Calculated properties

DFT-r2SCAN run on RuCo3S8 (R-3, #148) finished: shortest S–S distance = 2.09 angstrom, nearest-neighbour Co–S distance = 2.32 angstrom, nearest-neighbour Ru–S distance = 2.35 angstrom